crystal, symmetry, case, method, result
Sn3SiGe4, No. 8, 1.5 GPa, HSE, mean atomic volume 26 Å³ per atom
SrCaPd2O6, No. 38, -, r2SCAN+D3(BJ), mean atomic volume 12 Å³ per atom
Na2AgSb, Cmcm, at 300 K, r2SCAN+rVV10, phonon frequency below which 50% of the heat is carried for a grain size of 100 nm 38 cm⁻¹; phonon frequency below which 90% of the heat is carried for a grain size of 100 nm 117 cm⁻¹
AgCu2PSe4, No. 121, -, GGA-PBEsol, mean atomic volume 21 Å³ per atom